Calculated properties

Compound & Space group & Functional & Result \\
\hline
YAlGeO5 & Pbam & r2SCAN meta-GGA & conventional cell volume 338.6 Å³; number of formula units Z 4 \\
Ba2Ag3Te4 & Cmce, no. 64 & r2SCAN+rVV10 & unit-cell volume 1047 Å³; number of atoms in the cell 36; volume per atom 29.08 Å³ \\